Computed values

crystal & symmetry & system & method & result \\
\hline
MgCuSn & F-43m & - & r²SCAN & lowest plasma energy E$_p$ over electric-field directions 7.10 eV; solar-weighted absorptance of a planar surface 32 %; −ε$_1$/ε$_2$ at 250 nm 1.09; spectral reflectance at 250 nm 63 %; T$_{vis}$ (daylight, 10 nm thick film) 69 % \\
URu3C & Pm-3m & wavelength: 633, thickness: 10 & GGA-PBEsol & lowest plasma energy E$_p$ over electric-field directions 3.78 eV; plasma frequency anisotropy ω$_p$,mid/ω$_p$,max along the principal axes 1; spectral reflectance at 633 nm 52 %; −ε$_1$/ε$_2$ at 633 nm 0.00; L* value 79; a* (CIE 1976 L*a*b*) -2 \\
InMg$_2$Li$_2$ & No. 166 & wavelength: 300, thickness: 10 & r²SCAN & lowest plasma energy E$_p$ over electric-field directions 5.11 eV; spectral reflectance at 300 nm 76 %; −ε$_1$/ε$_2$ at 300 nm 2.13; L* value 89; a* (CIE 1976 L*a*b*) -1; color coordinate b* -1 \\
ScMgCu4 & F-43m & wavelength: 633, thickness: 10 & GGA-PBE & lowest plasma energy E$_p$ over electric-field directions 4.57 eV; spectral reflectance at 633 nm 66 %; −ε$_1$/ε$_2$ at 633 nm 0.65; L* value 81; a* (CIE 1976 L*a*b*) 6; color coordinate b* -2 \\
SnNbS2 & R-3m & wavelength: 633, thickness: 10 & GGA-PBE & lowest plasma energy E$_p$ over electric-field directions 1.91 eV; spectral reflectance at 633 nm 62 %; −ε$_1$/ε$_2$ at 633 nm 0.71; L* value 81; a* (CIE 1976 L*a*b*) -2; color coordinate b* 11 \\
MgCu$_3$S$_8$ & No. 4 & wavelength: 633, thickness: 10 & r²SCAN & lowest plasma energy E$_p$ over electric-field directions 1.48 eV; plasma frequency anisotropy ω$_p$,mid/ω$_p$,max along the principal axes 0.97; spectral width of the transparent region above the lowest plasmon frequency 0.00 eV; spectral reflectance at 633 nm 8 %; −ε$_1$/ε$_2$ at 633 nm 0.00; L* value 44 \\
Sn$_4$Mo$_3$Y$_2$ & No. 71 & wavelength: 250, thickness: 10 & r²SCAN & lowest plasma energy E$_p$ over electric-field directions 0.94 eV; plasma frequency anisotropy ω$_p$,mid/ω$_p$,max along the principal axes 0.80 \\
KNa4Sb4 & Immm & - & r²SCAN+rVV10 & lowest plasma energy E$_p$ over electric-field directions 2.35 eV; solar-weighted absorptance of a planar surface 44 %; −ε$_1$/ε$_2$ at 555 nm 0.87; spectral reflectance at 555 nm 45 %; difference in reflectivity between polarization directions at a wavelength of 555 nm 79 points \\
Pd$_2$MgLiSb$_2$ & No. 115 & - & r²SCAN & lowest plasma energy E$_p$ over electric-field directions 6.47 eV; solar-weighted absorptance of a planar surface 26 %; −ε$_1$/ε$_2$ at 633 nm 4.13; spectral reflectance at 633 nm 86 %; T$_{vis}$ (daylight, 10 nm thick film) 78 % \\
Sc$_2$SbO$_2$ & No. 139 & - & r²SCAN+rVV10 & lowest plasma energy E$_p$ over electric-field directions 0.47 eV; solar-weighted absorptance of a planar surface 49 %; −ε$_1$/ε$_2$ at 633 nm 0.00; spectral reflectance at 633 nm 26 %; T$_{vis}$ (daylight, 10 nm thick film) 65 %; difference in reflectivity between polarization directions at a wavelength of 633 nm 3 points \\
SrSb3 & Pm-3m & wavelength: 532, thickness: 10 & GGA-PBEsol & lowest plasma energy E$_p$ over electric-field directions 7.07 eV; spectral reflectance at 532 nm 77 %; −ε$_1$/ε$_2$ at 532 nm 1.44; L* value 91; a* (CIE 1976 L*a*b*) 1; color coordinate b* 5 \\
In$_4$HgPd$_5$ & No. 166 & wavelength: 800, thickness: 10 & GGA-PBEsol & lowest plasma energy E$_p$ over electric-field directions 7.06 eV; spectral reflectance at 800 nm 89 %; −ε$_1$/ε$_2$ at 800 nm 4.19; L* value 69; a* (CIE 1976 L*a*b*) 7; color coordinate b* -3 \\
Ta$_3$NaS$_6$ & No. 155 & - & r²SCAN+rVV10 & lowest plasma energy E$_p$ over electric-field directions 0.48 eV; solar-weighted absorptance of a planar surface 72 %; −ε$_1$/ε$_2$ at 633 nm 0.00; spectral reflectance at 633 nm 21 % \\
SrLiPo$_3$ & No. 20 & - & r²SCAN+rVV10 & lowest plasma energy E$_p$ over electric-field directions 0.62 eV; solar-weighted absorptance of a planar surface 37 %; −ε$_1$/ε$_2$ at 555 nm 4.02; spectral reflectance at 555 nm 68 %; T$_{vis}$ (daylight, 10 nm thick film) 88 %; difference in reflectivity between polarization directions at a wavelength of 555 nm 76 points \\
HfI3 & P63/mcm & - & r²SCAN+D4 & lowest plasma energy E$_p$ over electric-field directions 0.79 eV; −ε$_1$/ε$_2$ at 633 nm 0.00; spectral reflectance at 633 nm 12 %; solar-weighted absorptance of a planar surface 75 % \\
CdMgCa & No. 129 & wavelength: 1000, thickness: 10 & GGA-PBEsol & lowest plasma energy E$_p$ over electric-field directions 3.89 eV; plasma frequency anisotropy ω$_p$,mid/ω$_p$,max along the principal axes 1; spectral reflectance at 1000 nm 77 %; −ε$_1$/ε$_2$ at 1000 nm 0.78; L* value 88; a* (CIE 1976 L*a*b*) 1 \\
Al$_2$Pt$_2$Sr & No. 139 & wavelength: 633, thickness: 10 & GGA-PBEsol & lowest plasma energy E$_p$ over electric-field directions 4.76 eV; spectral reflectance at 633 nm 72 %; −ε$_1$/ε$_2$ at 633 nm 1.10; L* value 86; a* (CIE 1976 L*a*b*) -5; color coordinate b* 21 \\
K2Pt2B & Fd-3m & wavelength: 633, thickness: 10 & GGA-PBEsol & lowest plasma energy E$_p$ over electric-field directions 3.21 eV; plasma frequency anisotropy ω$_p$,mid/ω$_p$,max along the principal axes 1; spectral reflectance at 633 nm 55 %; −ε$_1$/ε$_2$ at 633 nm 0.58; L* value 74; a* (CIE 1976 L*a*b*) 4 \\
BiIn$_{13}$Ba$_2$Te$_2$ & No. 63 & wavelength: 633, thickness: 10 & r²SCAN+rVV10 & lowest plasma energy E$_p$ over electric-field directions 0.14 eV; plasma frequency anisotropy ω$_p$,mid/ω$_p$,max along the principal axes 0.97; spectral reflectance at 633 nm 80 %; −ε$_1$/ε$_2$ at 633 nm 1.54; L* value 91; a* (CIE 1976 L*a*b*) 0.00 \\
Pd$_2$Th$_2$Se & No. 139 & wavelength: 633, thickness: 10 & r²SCAN+rVV10 & lowest plasma energy E$_p$ over electric-field directions 0.90 eV; spectral reflectance at 633 nm 52 %; −ε$_1$/ε$_2$ at 633 nm 0.08; L* value 74; a* (CIE 1976 L*a*b*) 3; color coordinate b* 4 \\
inverse perovskite AlSc$_3$N & - & wavelength: 555, thickness: 200 & GGA-PBEsol & lowest plasma energy E$_p$ over electric-field directions 3.07 eV; plasma frequency anisotropy ω$_p$,mid/ω$_p$,max along the principal axes 1; spectral width of the transparent region above the lowest plasmon frequency 0.19 eV; spectral reflectance at 555 nm 61 %; −ε$_1$/ε$_2$ at 555 nm 0.08; L* value 81 \\
Sn$_5$AgSb$_3$P & No. 160 & wavelength: 633, thickness: 10 & r²SCAN & lowest plasma energy E$_p$ over electric-field directions 4.13 eV; plasma frequency anisotropy ω$_p$,mid/ω$_p$,max along the principal axes 1; spectral reflectance at 633 nm 80 %; −ε$_1$/ε$_2$ at 633 nm 0.97; L* value 92; a* (CIE 1976 L*a*b*) 0.00 \\
ZrSBr & No. 59 & wavelength: 633, thickness: 10 & r²SCAN+rVV10 & lowest plasma energy E$_p$ over electric-field directions 0.59 eV; spectral width of the transparent region above the lowest plasmon frequency 0.29 eV; spectral reflectance at 633 nm 40 %; −ε$_1$/ε$_2$ at 633 nm 0.00; L* value 60; a* (CIE 1976 L*a*b*) 20 \\
OsSrO$_3$ & No. 221 & - & r²SCAN & lowest plasma energy E$_p$ over electric-field directions 0.53 eV; solar-weighted absorptance of a planar surface 52 %; −ε$_1$/ε$_2$ at 633 nm 0.79; spectral reflectance at 633 nm 29 %; T$_{vis}$ (daylight, 10 nm thick film) 94 %; difference in reflectivity between polarization directions at a wavelength of 633 nm 81 points \\